Calculated properties

| Formula | Symmetry | Method | Volume of the unit cell [Å³] | Number of atoms in the cell |
|---|---|---|---|---|
| BiHgBaNa | F4̄3m | PBEsol | 512.3 | 16 |